First-principles data

Cs2AgU2S6 (C2/m) / r2SCAN+rVV10 / electron effective mass: 5.70 m0
ordered CsHgBrI₁.₅Cl₀.₅ (Pm), +0.8% uniaxial strain along [001] / r²SCAN / electron effective mass: 0.66 m0
ZnLuKS₃ (Cmcm) / r²SCAN / electron effective mass: 0.61 m0
MnO2 (R-3m) / r2SCAN+U+rVV10 / electron effective mass: 1.10 m0
Sr₄P₂Te (Fd3̄m) / r2SCAN+rVV10 / electron effective mass: 0.50 m0
In₃Y₂LaTe₆ (C2/m) / r2SCAN+rVV10 / electron effective mass: 0.62 m0
C₆H₆N₄O₂ (P1̄) / HISS (remark: doubtful) / electron effective mass: 2.31 m0
GaLuF₆ (Fm3̄m) / r²SCAN / electron effective mass: 0.57 m0
RhCs₃Br₆ (C2/m) / r2SCAN+rVV10 / electron effective mass: 1.40 m0
Ba2Bi (P4/nmm) / r2SCAN+rVV10 / electron effective mass: 0.36 m0
C₆H₆N₄S₄ (C2/c) / r2SCAN+rVV10 / electron effective mass: 3.60 m0
γ-PdCl2 (P21/c) / r2SCAN+rVV10 / electron effective mass: 0.70 m0